| crystal | space group | method | remark | result |
|---|---|---|---|---|
| Cu3BS3 | R-3 | HSE06 | - | magnetic moment 0.00 μB per formula unit |
| TiTaSi | Fmmm | r²SCAN | - | net moment per formula unit 0.00 μB |
| PtSiSb | Pbca, #61 | r²SCAN | - | magnetic moment 0.00 μB/formula unit |
| NbTe5 | Cmcm | rev-vdW-DF2 | - | M_tot per f.u. 0.00 Bohr magnetons |
| Mn2PI | R-3m, #166 | PBEsol | not the ground state | total magnetic moment per formula unit 5.26 μB |
| Bi2FeInO6 | R3, #146 | LDA+U | other calculations of this phase find no net moment | total spin moment 5.0 μB per formula unit |
| SrNiRh | Imma, #74 | r²SCAN | - | total spin moment 0.52 μB/formula unit |
| SnMo6Se8 | R-3, #148 | r²SCAN | - | total spin moment 0.00 μB per formula unit |
| UCr2Si2 | I4/mmm, #139 | PBE | - | total magnetic moment per formula unit 2.31 μB |
| ZnTiN2 | I-42d | HSE06 | - | magnetic moment per formula unit 0.00 μB |
| PdCo3 | R-3m, #166 | PW91 | - | total spin moment 5.42 μB per formula unit |
| SrCoRuO5 | C2/c, #15 | r2SCAN+U | - | magnetic moment 1.00 μB/formula unit |
| YAl2 | Cmmm | r²SCAN | - | total magnetic moment 0.00 μB/formula unit |
| Fe6IrRh2Au3 | C2/m, #12 | r²SCAN | another spin order may be lower | magnetic moment 21.73 μB/formula unit |
| CoAg | P63/mmc, #194 | PBE | another spin order may be lower | total spin moment per formula unit 1.73 μB |
| Hf2Al3C4 | P63/mmc | r²SCAN | - | magnetic moment per formula unit 0.00 μB |
| Rb3NiO2(O2) | C2/m, #12 | r2SCAN+U | the magnetic order is undecided | magnetic moment per formula unit 1.00 μB |
| DyGaO3 | Pnma | r²SCAN | 4f moments left out | net magnetic moment 0.00 μB/formula unit |
| Te2Se2O3 | C2, #5 | r2SCAN+rVV10 | - | magnetic moment 0.00 μB per formula unit |
| MnFe2Co4Ni5 | Pmmm, #47 | r²SCAN | another spin order may be lower | total magnetic moment 19.01 μB/formula unit |
| CoBO3 | P6322, #182 | r²SCAN | - | total spin moment 0.00 μB per formula unit |
| Co4Pd4PtNi4 | I4/m, #87 | BEEF-vdW | another spin order may be lower | magnetic moment 11.67 μB per formula unit |
| W4B | C2/m, #12 | r²SCAN | - | total magnetic moment 0.00 μB per formula unit |
| HfRhIr | Pnma, #62 | r²SCAN | - | magnetic moment per formula unit 0.00 μB |
| MgCr3S4 | C2/c, #15 | r²SCAN | - | net moment 0.00 μB/formula unit |
| ZnTe | Cmcm, #63 | r2SCAN+rVV10 | - | total magnetic moment 0.00 μB per formula unit |
| Ta2W5Ni2 | I4/mmm, #139 | r²SCAN | - | total magnetic moment 0.00 μB/formula unit |
| B2 MnNi | - | PBEsol | - | magnetic moment 4.30 μB/formula unit |
| CaZnSn | P63/mmc, #194 | r²SCAN | - | total spin moment 0.00 μB/formula unit |
| CsGaP | Immm, #71 | r2SCAN+rVV10 | - | magnetic moment 0.00 μB per formula unit |
| Sc3B3N | Cmcm, #63 | PBEsol | - | net moment per formula unit 0.00 μB |
| SrFeIrSe6 | P312, #149 | HSE06 | another spin order may be lower | total spin moment 3.00 μB/formula unit |